Computed values

Task: estimate the DFT-r2SCAN result for AgIn in which zinc replaces 2 of 10 indium atoms (remark: it fails the test of stability).
Answer: excess volume relative to the pure elements -2.25 %, formation energy 0.000393 eV/atom and E$_{hull}$ (compound itself excluded from the hull) 0.049 eV/atom

Task: estimate the DFT-r2SCAN result for Ag$_3$Sn with 4 of 18 Ag atoms replaced by Cu and 1 of 6 Sn atoms by In.
Answer: excess volume relative to the pure elements -5.84 %, formation energy 0.0194 eV/atom and E$_{hull}$ (compound itself excluded from the hull) 0.047 eV/atom

Q: What does DFT-r2SCAN give for AuIn$_2$ with 1 of 7 Au atoms replaced by Ni and 1 of 14 In atoms by Sb?
A: The excess volume relative to the pure elements is -0.326 %, the formation energy is -0.274 eV/atom and the E$_{hull}$ (compound itself excluded from the hull) is 0.028 eV/atom.

Q: What does DFT-r2SCAN give for AuAl with Pb on 4 of 12 Al sites (remark: it fails the test of stability)?
A: The excess volume relative to the pure elements is 3.84 %, the formation energy is -0.262 eV/atom and the E$_{hull}$ (compound itself excluded from the hull) is 0.040 eV/atom.

Q: What does DFT-r2SCAN give for AgIn$_2$ in which gold replaces 1 of 8 silver atoms?
A: The excess volume relative to the pure elements is -3.98 %, the formation energy is -0.0646 eV/atom and the E$_{hull}$ (compound itself excluded from the hull) is 0.012 eV/atom.

Q: What does DFT-r2SCAN give for Pd5Al3 with Pt on 6 of 20 Pd sites and Sn on 2 of 12 Al sites?
A: The excess volume relative to the pure elements is -8.01 %, the formation energy is -0.844 eV/atom and the E$_{hull}$ (compound itself excluded from the hull) is 0.022 eV/atom.

Task: estimate the DFT-r2SCAN result for Pd2Al3.
Answer: excess volume relative to the pure elements 2.44 %, formation energy -390.70 kJ/mol, E$_{hull}$ (compound itself excluded from the hull) -20.60 kJ/mol, Young modulus 188.800 GPa, bulk modulus 141.4 GPa and rigidity modulus 73.9 GPa

Task: estimate the DFT-r2SCAN result for Au$_2$Ga with 3 of 16 Au atoms replaced by Ni and 1 of 8 Ga atoms by Al.
Answer: excess volume relative to the pure elements -5.54 %, formation energy -0.1653 eV/atom and E$_{hull}$ (compound itself excluded from the hull) 0.0579 eV/atom

Q: What does DFT-r2SCAN give for Au$_7$In$_3$ with 21 of 42 Au atoms replaced by Ag and 5 of 18 In atoms by Sb (remark: it fails the test of stability)?
A: The excess volume relative to the pure elements is -5.69 %, the formation energy is -0.0822 eV/atom and the E$_{hull}$ (compound itself excluded from the hull) is 0.0411 eV/atom.

Task: estimate the DFT-r2SCAN result for NiSn with Zn on 5 of 10 Ni sites and In on 4 of 10 Sn sites.
Answer: excess volume relative to the pure elements -4.30 %, formation energy -0.153 eV/atom and E$_{hull}$ (compound itself excluded from the hull) 0.016 eV/atom

Q: What does DFT-r2SCAN give for Cu$_3$Sn with 3 of 30 Cu atoms replaced by Co and 5 of 10 Sn atoms by Al?
A: The excess volume relative to the pure elements is -7.09 %, the formation energy is -0.0701 eV/atom and the E$_{hull}$ (compound itself excluded from the hull) is 0.064 eV/atom.

Q: What does DFT-r2SCAN give for Ag$_9$In$_4$ with 7 of 36 Ag atoms replaced by Cu and 3 of 16 In atoms by Ga?
A: The excess volume relative to the pure elements is -6.89 %, the formation energy is -0.0396 eV/atom and the E$_{hull}$ (compound itself excluded from the hull) is 0.028 eV/atom.

Q: What does DFT-r2SCAN give for Ag$_5$Zn$_8$ in which nickel replaces 4 of 10 silver atoms (remark: it fails the test of stability)?
A: The excess volume relative to the pure elements is -2.78 %, the formation energy is -0.0999 eV/atom and the E$_{hull}$ (compound itself excluded from the hull) is 0.037 eV/atom.

Q: What does DFT-r2SCAN give for CoZn13?
A: The excess volume relative to the pure elements is -2.44 %, the formation energy is -65.9 kJ/mol, the E$_{hull}$ (compound itself excluded from the hull) is -22 kJ/mol, the Young modulus is 124 GPa, the bulk modulus is 103 GPa and the rigidity modulus is 47 GPa.

Task: estimate the DFT-r2SCAN result for the Cu$_6$Sn$_5$ phase.
Answer: excess volume relative to the pure elements -5.93 %, formation energy -40.8 kJ/mol, E$_{hull}$ (compound itself excluded from the hull) 9.1 kJ/mol, Young modulus 119 GPa, bulk modulus 94 GPa and rigidity modulus 46 GPa

Q: What does DFT-r2SCAN give for the Ni$_{13}$Ga$_9$ phase?
A: The excess volume relative to the pure elements is -15.03 %, the formation energy is -797.9 kJ/mol, the E$_{hull}$ (compound itself excluded from the hull) is -13.9 kJ/mol, the Young modulus is 194.000 GPa, the bulk modulus is 174.8 GPa and the rigidity modulus is 73.8 GPa.

Q: What does DFT-r2SCAN give for CuBi with Ni on 2 of 12 Cu sites?
A: The excess volume relative to the pure elements is -8.04 %, the formation energy is 0.0708 eV/atom and the E$_{hull}$ (compound itself excluded from the hull) is 0.070 eV/atom.

Task: estimate the DFT-r2SCAN result for Au$_3$Zn in which iron replaces 7 of 24 gold atoms (remark: it fails the test of stability).
Answer: excess volume relative to the pure elements -0.314 %, formation energy -0.0664 eV/atom and E$_{hull}$ (compound itself excluded from the hull) 0.066 eV/atom

Q: What does DFT-r2SCAN give for the Pt$_3$Al phase?
A: The excess volume relative to the pure elements is -4.54 %, the formation energy is -284.4 kJ/mol, the E$_{hull}$ (compound itself excluded from the hull) is -22.0 kJ/mol, the Young modulus is 226 GPa, the bulk modulus is 241 GPa and the rigidity modulus is 84 GPa.

Task: estimate the DFT-r2SCAN result for the PtSn$_4$ phase.
Answer: excess volume relative to the pure elements -4.62 %, formation energy -154.90 kJ/mol and E$_{hull}$ (compound itself excluded from the hull) -3.75 kJ/mol

Task: estimate the DFT-r2SCAN result for NiSb$_2$ with 2 of 8 Ni atoms replaced by Cu and 3 of 16 Sb atoms by Bi (remark: it fails the test of stability).
Answer: excess volume relative to the pure elements -12.5 %, formation energy -0.0890 eV/atom and E$_{hull}$ (compound itself excluded from the hull) 0.057 eV/atom

Task: estimate the DFT-r2SCAN result for AuSn2 with Ni on 4 of 8 Au sites and Al on 8 of 16 Sn sites (remark: it fails the test of stability).
Answer: excess volume relative to the pure elements 0.922 %, formation energy -0.206 eV/atom and E$_{hull}$ (compound itself excluded from the hull) 0.19 eV/atom

Q: What does DFT-r2SCAN give for CuSn in which antimony replaces 5 of 10 tin atoms?
A: The excess volume relative to the pure elements is -7.35 %, the formation energy is -0.0188 eV/atom and the E$_{hull}$ (compound itself excluded from the hull) is 0.0072 eV/atom.

Q: What does DFT-r2SCAN give for Ag3Sn with Au on 4 of 18 Ag sites and In on 1 of 6 Sn sites?
A: The excess volume relative to the pure elements is -5.48 %, the formation energy is -0.0545 eV/atom and the E$_{hull}$ (compound itself excluded from the hull) is 0.029 eV/atom.